Compound	Symmetry	Functional	Result
ScZn2Al	Ama2	r2SCAN	Sc-site Vzz 0.91 ×10²¹ V/m²; Sc quadrupolar asymmetry parameter ηQ 0.71; Sc quadrupolar coupling magnitude 4.85 MHz; highest Sc NQR frequency 0.982 MHz; Al-site Vzz 2.18 ×10²¹ V/m²; Al quadrupolar asymmetry parameter ηQ 0.22
orthorhombic CaCoPt2Si2	Cmmm	r2SCAN	Ca-site Vzz -0.19 ×10²¹ V/m²; Ca quadrupolar asymmetry parameter ηQ 0.69; Ca quadrupolar coupling magnitude 0.183 MHz; highest Ca NQR frequency 0.037 MHz; Co-site Vzz 3.77 ×10²¹ V/m²